[r2SCAN] Pd₄MgCa₂Ge₃ in No. 115: ΔE_hull = 42 meV/atom, cohesive energy = 4.12 eV per atom, electronic DOS g(EF) = 0.51 per eV per atom, band-structure Sommerfeld coefficient γ_band = 11.9 mJ/(mol K²), mass density = 6.53 g/cm3
[r²SCAN+rVV10] GaMnSe₃ in No. 36: Cv (T = 50 K) = 43.0 J/(mol K), Cv (T = 100 K) = 83.5 J/(mol K), Cv (T = 200 K) = 111.0 J/(mol K), Cv (T = 298 K) = 118.0 J/(mol K), Cv (T = 600 K) = 123.0 J/(mol K), Cv (T = 1000 K) = 124.0 J/(mol K)
[r2SCAN] SnIn₂SrO₆ in No. 148: Cv (T = 50 K) = 35 J/(mol K), Cv (T = 100 K) = 84 J/(mol K), Cv (T = 200 K) = 160 J/(mol K), Cv (T = 298 K) = 199 J/(mol K), Cv (T = 600 K) = 235 J/(mol K), Cv (T = 1000 K) = 244 J/(mol K)
[r2SCAN] AuSn with iron occupying 5 out of 10 gold sites (remark: it fails the test of stability): relative formation volume = -1.93 %, enthalpy of formation = -0.0252 eV/atom, signed distance to the convex hull of competing phases (negative if stable) = 0.1033 eV/atom
[r²SCAN+rVV10, harmonic, at constant volume] rhombohedral aluminum carbide (Al4C3) in No. 166: r²SCAN-calculated harmonic lattice heat capacity Cv at 298 K = 114.1 J/(mol K) [experiment: heat capacity 116.08 J/(mol K) (298.15 K)]
[r2SCAN] Al₂SiTe in No. 122: lowest optical-branch frequency at the BZ center (negative for an imaginary mode) = 81.41 cm^-1, mean linear expansion coefficient α at 300 K = 4.726 10⁻⁶/K, Grüneisen γ(300 K) = 0.601, molar heat capacity at constant pressure and 300 K = 88.08 J/(mol K), absolute entropy at 298.15 K = 113.96 J/(mol K)
[r²SCAN+rVV10] amorphous Ge44Si13S30Te13 (remark: a learned potential made the glass): vibrational entropy at 300 K = 4.01 k_B per atom, phonon zero-point energy = 38.2 meV/atom
[r2SCAN] SnRu₂Y₂ in No. 15: ΔE_hull = 20 meV/atom, cohesive energy = 5.35 eV per atom, electronic DOS g(EF) = 0.28 per eV per atom, band-structure Sommerfeld coefficient γ_band = 3.25 mJ/(mol K²), mass density = 7.68 g/cm3, E_form (SOC) = -0.529 eV per atom
[r²SCAN+U] Mg2Ti7O15 in P21/m: ΔE_hull = 0.0 meV/atom, electronic DOS g(EF) = 0.07 per eV per atom, band-structure Sommerfeld coefficient γ_band = 4.1 mJ/(mol K²), mass density = 3.75 g/cm3
[r²SCAN+rVV10] In₂AgSbTe₂ in No. 119: Cv (T = 50 K) = 76.2 J/(mol K), Cv (T = 100 K) = 119.4 J/(mol K), Cv (T = 200 K) = 141.0 J/(mol K), Cv (T = 298 K) = 145.8 J/(mol K), Cv (T = 600 K) = 148.8 J/(mol K), Cv (T = 1000 K) = 149.4 J/(mol K)
[r2SCAN] NdCe₃La₄N₈ in No. 166: ΔE_hull = 3 meV/atom, electronic DOS g(EF) = 0.56 per eV per atom, band-structure Sommerfeld coefficient γ_band = 21.3 mJ/(mol K²), mass density = 7.34 g/cm3, M_tot (excl. Nd 4f) = 0.00 μB per formula unit
[PET-MAD, harmonic, at constant volume, on a structure that the potential relaxed and DFT didn't] HfGaScO₅ in No. 62: harmonic vibrational heat capacity at T = 298 K using a machine-learning force field (MLFF) = 148.8 J/(mol K)
[r2SCAN] Ba2PtHfO6 in Fm-3m: phonon entropy Sph(50 K) = 17 J/(mol K), phonon entropy Sph(100 K) = 65 J/(mol K), phonon entropy Sph(200 K) = 159 J/(mol K), phonon entropy Sph(298 K) = 234 J/(mol K), phonon entropy Sph(600 K) = 389 J/(mol K), phonon entropy Sph(1000 K) = 511 J/(mol K)
[PBEsol+DMFT] Ni₂PdRuB₂ in No. 42: Sommerfeld parameter γ = 8.610 mJ/(mol K²)
[r²SCAN, harmonic] Ti₂GeO₆ in No. 141: r2SCAN first phonon gap ω_top/ω_bottom (no gap = 1) = 1, phonon zero-point energy computed with the r2SCAN functional = 76.4 meV/atom, entropy of lattice vibrations at 298 K at the r2SCAN level = 141.3 J/(mol K)
[r2SCAN] hexagonal AlPdGd: ΔE_hull = 11 meV/atom, cohesive energy = 4.76 eV per atom, electronic DOS g(EF) = 0.55 per eV per atom, band-structure Sommerfeld coefficient γ_band = 3.87 mJ/(mol K²), mass density = 7.97 g/cm3
[r2SCAN] Cu₃Mn₄Y₂C₃ in No. 15: ΔE_hull = 94 meV/atom, cohesive energy = 4.81 eV per atom, electronic DOS g(EF) = 0.52 per eV per atom, band-structure Sommerfeld coefficient γ_band = 14.9 mJ/(mol K²), mass density = 6.68 g/cm3
[r2SCAN] Ag₂Y₃ in No. 55: ΔE_hull = 32 meV/atom, cohesive energy = 3.85 eV per atom, electronic DOS g(EF) = 0.78 per eV per atom, band-structure Sommerfeld coefficient γ_band = 9.15 mJ/(mol K²), mass density = 6.08 g/cm3
[r2SCAN] Mg₂SrBa₈ in No. 12: ΔE_hull = 48 meV/atom, cohesive energy = 1.95 eV per atom, electronic DOS g(EF) = 1.03 per eV per atom, band-structure Sommerfeld coefficient γ_band = 26.6 mJ/(mol K²), mass density = 3.33 g/cm3
[r²SCAN, harmonic, at constant volume] PrMoN2 in Pnma: r²SCAN-calculated harmonic lattice heat capacity Cv at 298 K = 79.2 J/(mol K)
[r²SCAN+U] FeCu₂K₃Cl₉ in No. 12: ΔE_hull = 37 meV/atom, electronic DOS g(EF) = 0.09 per eV per atom, band-structure Sommerfeld coefficient γ_band = 3.1 mJ/(mol K²), mass density = 2.91 g/cm3
[r2SCAN] AlAu₃Cu₂ in No. 65: ΔE_hull = 6 meV/atom, cohesive energy = 3.80 eV per atom, electronic DOS g(EF) = 0.27 per eV per atom, band-structure Sommerfeld coefficient γ_band = 3.78 mJ/(mol K²), mass density = 13.82 g/cm3, E_form (SOC) = -0.200 eV per atom
[r2SCAN] YAgGe2 in P21/m: ΔE_hull = 94 meV/atom, cohesive energy = 4.13 eV per atom, electronic DOS g(EF) = 0.19 per eV per atom, band-structure Sommerfeld coefficient γ_band = 1.80 mJ/(mol K²), mass density = 6.98 g/cm3
[r2SCAN] IrRuCaP₂ in No. 154: ΔE_hull = 43 meV/atom, cohesive energy = 5.44 eV per atom, electronic DOS g(EF) = 0.32 per eV per atom, band-structure Sommerfeld coefficient γ_band = 3.80 mJ/(mol K²), mass density = 7.45 g/cm3, E_form (SOC) = -0.975 eV per atom